First-principles data

r2SCAN+rVV10 predicts that Gd₄Te₇ (space group P2) has a magnetic moment of 0.00 μB per atom.

r2SCAN meta-GGA gives LaAl₃Ge₂ (space group P6₃/mmc) a quadrupole coupling size (Ge) of 31.8 MHz and a highest NQR line (Ge) of 5.30 MHz.

r2SCAN+rVV10 gives Cs₂NaTlBr₆ (space group Fm3̄m) a mean Bader charge (Cs) of 0.87 e, a mean Bader charge (Na) of 0.87 e, a mean Bader charge (Tl) of 1.19 e and a mean Bader charge (Br) of -0.63 e.

vdW-DF3-opt1 gives CsK₂InCl₆ (space group R3̄) (remark: doubtful) a hole mass (harmonic mean over directions) of 3.759 m_e.

r2SCAN+rVV10 predicts that PdRh2Te6 (space group C2/m) has a plasma frequency of 3.07 eV, a rms Fermi velocity of 4.89 ×10⁵ m/s, a resistivity times mean free path of 27.5 ×10⁻¹⁶ Ω m², a lowest plasma frequency of 2.53 eV, a highest plasma frequency of 3.47 eV and a resistivity times mean free path along best axis of 22.0 ×10⁻¹⁶ Ω m².

r2SCAN with HSE06 band edges gives yttrium thiophosphate (space group I4₁/acd) a n type limit below conduction band of 0.64 eV.

HSE06 hybrid DFT predicts that a Ge vacancy in Pb₃GeO₅ (space group P2₁) has a transition level above valence band (+3/+2) of 0.39 eV, a transition level below conduction band (+3/+2) of 2.91 eV, a transition level above valence band (-1/-2) of 1.40 eV, a transition level below conduction band (-1/-2) of 1.91 eV, a transition level above valence band (-2/-4) of 1.79 eV and a transition level below conduction band (-2/-4) of 1.52 eV.

r2SCAN+rVV10 with HSE06 band edges predicts that the MgIn₂S₄(100) (Fd3̄m)/HgF₂(100) (Fm3̄m) interface has a valence offset (film less substrate) of 1.89 eV and a conduction offset (film less substrate) of 2.13 eV.

GW (G₀W₀@r2SCAN) predicts that SrMoF6 (space group R-3) has a calculated least direct gap of 4.28 eV, a calculated band gap with spin-orbit coupling of 4.09 eV, a distance between the two spins' valence tops of 4.45 eV, a distance between the two spins' conduction bottoms of 0.85 eV, a quasiparticle weight at valence top of 0.79 and a quasiparticle weight at conduction bottom of 0.79.

r2SCAN + SOC gives holes in ZrAl8C7 (space group R-3m) (remark: The undoped crystal's own electrons and holes change the coefficient by 10 μV/K or more up to 10²⁰ per cm³ at 300 K, up to 10²¹ at 600 K and up to 10²¹ at 900 K, and the second set's often at heavier doping and lower temperature too. Those values, of which some even have their sign reversed, hang on the overlap, and on giving electrons and holes the same relaxation time. r2SCAN can close a real gap. HSE06 gives these bands a gap of 0.30 eV) a Seebeck coefficient at 300 K (doping 1e+18 per cm³) of -71 μV/K, a Seebeck coefficient at 300 K (doping 1e+19 per cm³) of -69 μV/K, a Seebeck coefficient at 300 K (doping 1e+20 per cm³) of -30 μV/K and a Seebeck coefficient at 300 K (doping 1e+21 per cm³) of 75 μV/K.

r2SCAN+U gives CaAgCoF₆ (space group P2₁2₁2₁) a density of 4.15 g/cm³ and an energy above competing phases of 36 meV/atom.

HSE06 + SOC gives holes in LiYSiO₄ (space group P2₁/c) a Seebeck coefficient at 300 K (doping 1e+18 per cm³) of 618 μV/K, a Seebeck coefficient at 300 K (doping 1e+19 per cm³) of 421 μV/K, a Seebeck coefficient at 300 K (doping 1e+20 per cm³) of 229 μV/K and a Seebeck coefficient at 300 K (doping 1e+21 per cm³) of 80 μV/K.

r2SCAN with HSE06 band edges gives Al substituting for Zn in Cu₂ZnSiTeS₃ (space group Cm) (in the growth limit that most favours this defect) (remark: further charges may be stable) a formation energy with Fermi level in mid gap of 1.06 eV.

r2SCAN meta-GGA predicts that LaMg₂InSn (space group I4mm) has a resistivity times mean free path along worst axis of 25.8 ×10⁻¹⁶ Ω m².

r2SCAN meta-GGA predicts that Ti₆CoRh (space group I4/mmm) has a volume of 15.5 Å³ per atom.

In experiments on Na5Al3F14 (P4/mnc), the density is 3 g/cm³ (chiolite, measured specific gravity). r2SCAN meta-GGA gives Na₅Al₃F₁₄ (space group P4/mnc) an energy above hull of 0.0 meV/atom, a cohesive energy of 4.81 eV/atom and a density of 3.06 g/cm³.

HSE06 hybrid DFT gives CoScTe (space group F4̄3m) a calculated least direct gap of 1.71 eV, a calculated band gap with spin-orbit coupling of 1.25 eV and a calculated least direct gap with spin-orbit coupling of 1.58 eV.

GGA-PBEsol gives a neutral O vacancy (next to 1 Co) in Sr₄TiCoO₈ (space group Cmmm) (28-atom cell, μi = μi(pure element)) (remark: doubtful) a formation energy of 2.63 eV.

GGA-PBEsol gives MgLa₂SiO₆ (space group I4/m) (under biaxial strain of +2.4% in the (001) plane) (remark: without LO-TO splitting) a highest zone-center phonon of 743 cm⁻¹.

r2SCAN meta-GGA gives La₂NiIr (space group P2₁/m) a resistivity times mean free path along worst axis of 24.1 ×10⁻¹⁶ Ω m².

PBEsol+DMFT predicts that TaTiSi (space group P4/mbm) (1/1 superlattice) has a largest lasting moment of a d shell in the paramagnet of 0.117 μB, a largest instantaneous moment of a d shell of 1.619 μB and a mass enhancement of the quasiparticles of 1.103.

GW (G₀W₀@HSE06) predicts that VMo2S4 (space group C2/m) has a quasiparticle weight at valence top of 0.73 and a quasiparticle weight at conduction bottom of 0.76.

r2SCAN meta-GGA gives MnRuGe4 (space group I4/mcm) a quadrupole coupling size (Ru) of 3.65 MHz, a highest NQR line (Ru) of 1.09 MHz, a field gradient Vzz (Ge) of 7.15 ×10²¹ V/m², a field gradient's asymmetry (Ge) of 0.81, a quadrupole coupling size (Ge) of 33.9 MHz and a highest NQR line (Ge) of 5.34 MHz.

HSE06 hybrid DFT gives the Ag self-interstitial in AgIn₅Se₈ (space group P4̄2m) a transition level above valence band (+1/0) of 1.17 eV and a transition level below conduction band (+1/0) of 0.02 eV.

r2SCAN meta-GGA predicts that LiBaGaAs₂ (space group C2/m) has an electron density of states mass of 1.1 m_e, an effective density of conduction states at 300 K of 3e+19 per cm³, a distance to the next conduction band of 0.20 eV, a hole mass of 0.34 m_e, a hole density of states mass of 0.80 m_e and an effective density of valence states at 300 K of 1.8e+19 per cm³.

When LiF (Fm-3m) is measured, the formation enthalpy is -146.3 kcal/mol (rock-salt). r2SCAN+rVV10 gives LiF (space group Fm-3m) a formation energy of -3.20 eV per atom.

OFR2 predicts that FeCo₂ (space group P4/mmm) has a magnetic moment of 2.10 μB per atom.

HSE06 hybrid DFT predicts that Hf₂WN₃ (space group Immm) has a lowest optical phonon at the zone centre (negative if imaginary) of -113.7 cm⁻¹.

TASK predicts that Ag₂CaSiS₄ (space group Pmn2₁) has an onset of strong absorption (10 per μm) of 4.302 eV, a reflectance at 589 nm of 14.36 %, a refractive index at 589 nm of 2.220, an extinction coefficient at 589 nm of 0.000, a refractive index at 193 nm of 2.169 and an extinction coefficient at 193 nm of 1.156.

r2SCAN+rVV10 with HSE06 band edges gives C2/m Zn2V2O7(110) on P21/c ZrO2(110) a valence offset (film less substrate) of -0.278 eV and a conduction offset (film less substrate) of -2.03 eV.

r2SCAN+rVV10 with HSE06 band edges predicts that the MoSe₂(0001) (P6₃/mmc)/AlInAs₂(112) (P4̄m2) [zincblende (110)] interface has a valence offset (film less substrate) of -0.0780 eV and a conduction offset (film less substrate) of -0.0748 eV.

r2SCAN+rVV10 predicts that titanium ditelluride (space group P3̄c1) has a barrier to sliding of 0.41 meV/Å² and a barrier to sliding, at the harder gap if there are two of 0.41 meV/Å².